compound & symmetry & case & functional & formation energy of interstitial H⁺ at the valence-band top, from H2 gas, by DD-RSH-CAM [eV] \\
\hline
LiAs3O8 & C2/c & interstitial H & the study of a defect in DD-RSH-CAM (with r2SCAN+rVV10's lattice and size correction) & -3.40 \\